{"formula": "orthorhombic La₂CuAg₃", "sg": "No. 69", "xc": "r²SCAN", "ΔE_hull [meV atom⁻¹]": 24, "energy of cohesion [eV atom⁻¹]": 3.64, "DOS at E_F [per eV per atom]": 0.66, "unenhanced Sommerfeld coefficient γ [mJ/(mol K²)]": 9.36, "mass per unit volume [g/cc]": 7.71}